According to DFT (r2SCAN), the (001) surface of AgLa5Zn4 (P4/mmm) (terminated by La over Zn, La and Zn and, on the other side, terminated by Ag over La) has a mean surface energy of 1.00 J/m² and a mean tensile surface stress averaged over directions of 1.0 N/m.
According to DFT (r2SCAN), the (0001) surface of GaNiZr (P-62m) (terminated by Ni2Ga3 over Zr3Ni and, on the other side, terminated by Zr3Ni over Ni2Ga3) has a mean surface energy of 2.14 J/m² and a mean tensile surface stress averaged over directions of 1.9 N/m.
According to r²SCAN+U, the (10-11) surface of 9R-barium manganite (terminated by BaO over Ba and, on the other side, terminated by Ba over O) has a mean surface energy of 0.87 J/m², a filled surface states above valence top of 0.12 eV, an empty surface states below conduction bottom of 0.52 eV and a mean tensile surface stress averaged over directions of 0.7 N/m.
At the DFT (r2SCAN) level, the (0001) surface of B6TaV2 (P6/mmm) (terminated by TaV2 over 6 B and, on the other side, terminated by 6 B over TaV2) shows a mean surface energy of 3.15 J/m² and a mean tensile surface stress averaged over directions of 2.8 N/m.
According to DFT (r2SCAN), the (011) surface of strontium thioaluminate (Fddd) (terminated by S over 2 S and S) has a mean surface energy of 0.49 J/m², a filled surface states above valence top of 0.85 eV and a mean tensile surface stress averaged over directions of 0.7 N/m.
At the DFT (r2SCAN) level, the (101) surface of La5OSn3 (I4/mcm) (terminated by La over SnO and, on the other side, terminated by Sn over 3 La) shows a mean surface energy of 0.93 J/m² and a mean tensile surface stress averaged over directions of 0.7 N/m.
At the DFT (r2SCAN) level, the (011) surface of Al2Ba3SiSn (Imm2) (terminated by Ba over Ba and Si and, on the other side, terminated by Ba over Sn) shows a mean surface energy of 0.77 J/m² and a mean tensile surface stress averaged over directions of 0.6 N/m.
At the DFT (r2SCAN) level, the (001) surface of Au4La3Zn4 (Immm) (terminated by La over 2 Zn and, on the other side, terminated by LaAu2 over La) shows a mean surface energy of 1.04 J/m² and a mean tensile surface stress averaged over directions of 0.6 N/m.
At the DFT (r2SCAN) level, the (110) surface of L12 NbRh3 (terminated by NbRh over 2 Rh and, on the other side, terminated by 2 Rh over NbRh) shows a mean surface energy of 2.75 J/m² and a mean tensile surface stress averaged over directions of 1.8 N/m.
According to DFT (r2SCAN), the (101) surface of GeMoO4 (I41md) (terminated by O over MoO2 and, on the other side, terminated by Ge over O) has a mean surface energy of 0.92 J/m² and a mean tensile surface stress averaged over directions of 1.1 N/m.
According to DFT (r2SCAN), the (100) surface of Ba9Nb10O30 (P-1) (ending in half a plane of O over BaNb2O2 and, on the other side, ending in half a plane of O over Ba2Nb2O2, 4 O, Ba2Nb2O2, 4 O, Ba2Nb2O2, 4 O and Ba2Nb2O2) has a mean surface energy of 1.41 J/m² and a mean tensile surface stress averaged over directions of -0.7 N/m.
At the DFT (r2SCAN) level, the (110) surface of Tb3InS6 (Pnnm) (ending in half a plane of In2S4 over S) shows a mean surface energy of 0.69 J/m², a filled surface states above valence top of 0.87 eV and a mean tensile surface stress averaged over directions of 0.5 N/m.
According to DFT (r2SCAN), the (001) surface of D023-Ga3Zr (I4/mmm) (terminated by Ga over Zr and, on the other side, terminated by 2 Ga over Ga) has a mean surface energy of 1.28 J/m² and a mean tensile surface stress averaged over directions of 0.4 N/m.
According to DFT (r2SCAN), the (101) surface of CaLaN2Rh2 (P-4m2) (terminated by Ca over RhN2 and, on the other side, terminated by Rh over La) has a mean surface energy of 1.41 J/m² and a mean tensile surface stress averaged over directions of 1.4 N/m.
At the DFT (r2SCAN) level, the (111) surface of TiMnFeGe (F-43m) (ending in Ti over Fe and, on the other side, ending in Mn over Ge) shows a mean surface energy of 1.71 J/m² and a mean tensile surface stress averaged over directions of 2.3 N/m.
At the DFT (r2SCAN) level, the (10-11) surface of Pd6Te (R-3m) (terminated by Te over Pd and, on the other side, terminated by Pd over Pd, Pd and Pd) shows a mean surface energy of 1.31 J/m² and a mean tensile surface stress averaged over directions of 1.5 N/m.
At the r²SCAN+rVV10 level, the (10-10) surface of GaGeSb (P-3m1) (terminated by 2 Ga over GeSb and, on the other side, terminated by GeSb over GeSb) shows a mean surface energy of 0.88 J/m² and a mean tensile surface stress averaged over directions of 0.7 N/m.
At the DFT (r2SCAN) level, the (111) surface of BaGePt (P213) (terminated by Pt over 3 Ge and, on the other side, terminated by Ba over Ge) shows a mean surface energy of 0.98 J/m² and a mean tensile surface stress averaged over directions of 0.1 N/m.
At the DFT (r2SCAN) level, the (001) surface of Dy5S7 (C2/m) (terminated by S over Dy) shows a mean surface energy of 0.67 J/m² and a mean tensile surface stress averaged over directions of -0.8 N/m.
According to DFT (r2SCAN), the (10-11) surface of Sr2RuIrO6 (R-3) (ending in O over SrO, O and Ru and, on the other side, ending in Ir over O) has a mean surface energy of 1.52 J/m² and a mean tensile surface stress averaged over directions of -2.3 N/m.
According to DFT (r2SCAN), the (010) surface of MnRu4Ta3 (Pmmm) (terminated by Ta2Ru2 over TaMnRu2 and, on the other side, terminated by TaMnRu2 over Ta2Ru2) has a mean surface energy of 2.47 J/m² and a mean tensile surface stress averaged over directions of 4.1 N/m.
At the DFT (r2SCAN) level, the (001) surface of Zr5TiZn4 (P4/mmm) (ending in Zn over Zr, Zn, Zr, Zn, Zr and Zn and, on the other side, ending in Zr over Ti) shows a mean surface energy of 1.68 J/m² and a mean tensile surface stress averaged over directions of 2.4 N/m.